First-principles data

We ran r2SCAN on GaNiHo (space group Pnma) and found that its resistivity × MFP, worst axis is 24.5 ×10⁻¹⁶ Ω m².
We ran r²SCAN+rVV10 on NbAlPb2O6 (space group Pmm2) and found that its heat of formation is -2.41 eV per atom.
When VPtS2 (space group P63/mmc) is calculated with r2SCAN (remark: metallic, and in good metals electrons carry most of the heat), the bulk/shear modulus ratio is 1.90, the longitudinal wave velocity is 5.44 km/s, the transverse wave speed c_T is 3.03 km/s, the average sound velocity is 3.37 km/s, the Debye temperature T_D is 402 K and the minimum lattice thermal conductivity κ_min is 1.0 W m⁻¹ K⁻¹.
When VWMo14 (space group Cmmm) is calculated with r2SCAN, the heat of formation is -0.03 eV per atom.
When the (001) facet of AlGaCu2Se4 (space group I-4) (outermost layer a half-occupied layer of CuGa, subsurface 2 Se, from the bulk band edges) is calculated with HSE06, the surface IP is 5.67 eV.
We ran r²SCAN+rVV10 on the 4H SiC(10-10)/rhombohedral CuGaO2(11-20) interface and found that its work of separation per unit area is 2.50 J m⁻², its closest atomic contact across the interface is 1.64 Å and its interfacial dipole shift is 0.274 eV.
When ZnIn2Se4 (space group P-42m) (-1% biaxial strain in the (001) plane) is calculated with PET-OMat-S (machine-learned potential), the energy relative to the unstrained structure is 0.800 meV/atom and the mean in-plane normal stress in the tension-positive convention is -0.458 GPa.
When P replacing Si (PSi) in BeNa2SiO4 (space group P21/c) (growth conditions giving the lowest defect formation energy) is calculated with r²SCAN with HSE06 band edges (remark: further charges may be stable), the energy of defect formation with the Fermi level at the gap centre is -0.12 eV.
When BeLuRbS3 (space group Cmcm) is calculated with r²SCAN shifted to the HSE06 gap, the refractive index for 589 nm light polarised parallel to the a-axis is 2.22, the b-axis refractive index at 589 nm is 2.10 and the refractive index along the c axis at 589 nm is 2.22.
When Pt4MgGe2 (space group P42/mnm) is calculated with r2SCAN, the N(E_F) including spin-orbit coupling is 0.47 per eV per atom.
We ran HSEsol on ZnWO4 (space group P2/c) and found that its heat of formation is -2.02 eV per atom. As measured, ZnWO4 (P2/c) has a formation enthalpy of -1235 kJ/mol, or -2.134 eV/atom (298 K).
We ran r2SCAN on CoLa5Si2 (space group Pbam) and found that its 3p-projected electron count per Si site in the occupied bands is 3.0 and its barycentre of the filled part of the Si 3p band referenced to the Fermi energy is -1.57 eV.
We ran r2SCAN on Sr3Fe2N4 (space group Pnna) and found that its density of states effective mass for electrons is 12 m₀, its N_C (300 K) is 1e+21 cm⁻³, its energy separation to the next conduction band of the same spin is 0.00 eV, its effective mass of a hole (m*_h) is 2.4 m₀, its density of states effective mass of holes is 3.3 m₀ and its 300 K effective density of valence-band states N_V is 1.5e+20 cm⁻³.
When BiLa3O3 (space group C2/m) is calculated with r²SCAN shifted to the HSE06 gap, the static index of refraction (electronic only) is 2.96, the high-frequency dielectric constant is 8.74, the index of refraction at 589 nm is 3.26, the zero-frequency electronic birefringence Δn(0) is 0.486, the birefringence value (Δn) at λ = 589 nm is 1.777 and the optical absorption edge at 1 μm⁻¹ (direct transitions only) is 1.33 eV.
We ran SevenNet-l3i5 (machine-learned potential) on PdC2 (space group Pa-3) and found that its polycrystalline shear modulus in the Voigt-Reuss-Hill approximation is 37.13 GPa, its VRH Young's modulus is 104.1 GPa, its elastic constant C11 is 295.3 GPa, its elastic constant C12 is 118.5 GPa, its elastic constant C44 is 18.90 GPa and its Poisson's ratio (Voigt–Reuss–Hill average) is 0.402.
When Ga4In3Ba2Ge (space group P-4m2) is calculated with r2SCAN, the plasma frequency is 4.88 eV, the root-mean-square Fermi velocity is 9.38 ×10⁵ m/s, the resistivity–mean free path product (ρλ) is 20.4 ×10⁻¹⁶ Ω m², the minimum plasma frequency is 2.00 eV, the maximum Drude plasma frequency is 5.81 eV and the best-axis ρλ is 14.7 ×10⁻¹⁶ Ω m².
When Li6OF4 (space group Cmcm) is calculated with r2SCAN, the E_hull is 61 meV/atom, the crystal binding energy relative to isolated atoms is 4.22 eV per atom and the density is 2.47 g/cm3.
We ran r2SCAN on Pt6TaTi (space group P4/mmm) and found that its EFG V_zz (Ti) is -0.50 ×10²¹ V/m², its titanium electric field gradient (EFG) asymmetry parameter is 0.00, its Ti NQCC (absolute value) is 2.96 MHz, its highest NQR transition frequency for Ti is 0.635 MHz and its tantalum electric field gradient (EFG) asymmetry parameter is 0.00.
When Li4CrTi3S8 (space group Cm) is calculated with r2SCAN, the E_hull is 18 meV/atom, the crystal binding energy relative to isolated atoms is 4.50 eV per atom and the density is 3.08 g/cm3.
We ran r²SCAN+rVV10 on wurtz-stannite GaCd2AgSe4 (at T = 300 K) and found that its lattice thermal conductivity along the a axis within a single 100 nm grain is 0.82 W m⁻¹ K⁻¹, its lattice thermal conductivity along the b axis within a single 100 nm grain is 0.75 W m⁻¹ K⁻¹ and its lattice thermal conductivity κ_L of an individual 100 nm crystallite along the c axis is 0.82 W m⁻¹ K⁻¹.
When Pt4Si (space group P4/nmm) is calculated with r2SCAN, the G is 72.2 GPa, the Young's modulus E is 197 GPa, the Poisson's ratio is 0.36, the density is 17.5 g/cm3, the bulk modulus under hydrostatic loading is 242 GPa and the universal anisotropic index is 0.66.
When non-crystalline Al0.56Mg0.33Ti0.11Ox is calculated with r2SCAN (remark: a learned potential made the glass), the static k value is 9.936.
When electrons in hexagonal beta-CuSCN is calculated with HSE06 + SOC, the thermoelectric power at 300 K and a carrier density of 1e+18 cm⁻³ is -622 μV/K, the thermoelectric power at 300 K and a carrier density of 1e+19 cm⁻³ is -425 μV/K, the thermoelectric power at 300 K and a carrier density of 1e+20 cm⁻³ is -240 μV/K and the thermoelectric power at 300 K and a carrier density of 1e+21 cm⁻³ is -84 μV/K.
When Mn2Co3Ge (space group P-3m1) is calculated with r2SCAN, the average volume per atom is 11.5 Å3/atom.